First-principles data

Compound  Space group  Case  Method  Remark  Result
Lu6WO12  R-3, #148  native Lu interstitial  r2SCAN with HSE06 band edges  -  ε(+3/+2) − Ev 2.86 eV; Ec − ε(+3/+2) 1.46 eV
La6WO12  R-3, #148  missing La atom  HSE  -  ε(+3/+2) − Ev 1.13 eV; Ec − ε(+3/+2) 3.44 eV
silicon-nitrogen glass (42.9 at.% Si and 57.1 at.% N)  -  Nb substitutional on Si, mean of the individual site values  HSE  this method failed its lab check in oxides; a learned potential made the glass  ε(+1/0) − Ev 1.94 eV; Ec − ε(+1/0) 2.27 eV; ε(0/−1) − Ev 2.62 eV; Ec − ε(0/−1) 1.59 eV; ε(+1/−1) − Ev 2.28 eV; Ec − ε(+1/−1) 1.93 eV
α-PbO2-type magnesium fluoride  -  H interstitial defect  r2SCAN with HSE06 band edges  -  ε(+1/−1) − Ev 7.02 eV; Ec − ε(+1/−1) 2.64 eV
spinel ZnSc2O4  -  Al substitutional on Zn  r2SCAN with HSE06 band edges  -  ε(+1/0) − Ev 4.85 eV; Ec − ε(+1/0) 0.03 eV
HgCd3Te4  P-4m2  interstitial H  HSE  -  ε(+1/0) − Ev 1.11 eV; Ec − ε(+1/0) 0.00 eV
AlSnSbO6  P-31c  O vacancy  r2SCAN with HSE06 band edges  further charges may be stable  ε(+2/+1) − Ev 2.23 eV; Ec − ε(+2/+1) 1.33 eV; ε(+1/0) − Ev 2.37 eV; Ec − ε(+1/0) 1.19 eV
Al5As3S3  Pmm2, #25  O substitutional on As, Wyck. 1c, x/a = 0.5, y/b = 0, z/c = 0.26  HSE  further charges may be stable  ε(+1/−1) − Ev 1.42 eV; Ec − ε(+1/−1) 0.89 eV